Simulation summary

Na₂ZrSeS₂ in C2/m / r2SCAN / energy above hull: 5 meV/atom / cohesive energy: 4.37 eV/atom / density: 3.50 g/cm³